With r²SCAN+rVV10, we obtain for CdAlAsSe (R3m) a gap slope with pressure of 73.9 meV/GPa, a theoretical gap slope with log volume of -4.78 eV, a theoretical least direct gap slope with log volume of -4.78 eV and a hydrostatic bulk modulus of 64.7 GPa.